Formula & Symmetry & Functional & EFG Vzz (Mg) [×10²¹ V/m²] & EFG asymmetry (Mg) & Mg quadrupolar coupling constant CQ (absolute value) [MHz] & max. NQR freq. (Mg) [MHz] & EFG Vzz (Pd) [×10²¹ V/m²] & EFG asymmetry (Pd) \\
\hline
Cu2PdMg & P4/mmm & r²SCAN & 0.74 & 0.00 & 3.54 & 1.06 & -5.68 & 0.00 \\